* C₁₁H₁₂Cl₄CuN₂ (C2/c): r²SCAN+rVV10 magnetization M 0.0 μ_B/atom
* BaSeF (C2/m): r²SCAN+rVV10 magnetization M 0.0 μ_B/atom
* tsumoite (bismuth monotelluride): DFT-PBEsol magnetization M 0.0 μ_B/atom
* La₈PtAs₃Te₄ (R-3m): r²SCAN+rVV10 magnetization M 0.1 μ_B/atom
* TaMnB₃ (tantalum manganese boride) (Cmcm): DFT-r2SCAN magnetization M 0.0 μ_B/atom
* RaGeF₆ (F-43m): DFT-r2SCAN magnetization M 0.0 μ_B/atom
* CsSc₃Zr₂N₆ (cesium scandium zirconium nitride) (P6₃/mmc): DFT-r2SCAN magnetization M 0.0 μ_B/atom
* CuNpO2(TeO3)2 (P-1): r²SCAN+U+rVV10 magnetization M 0.0 μ_B/atom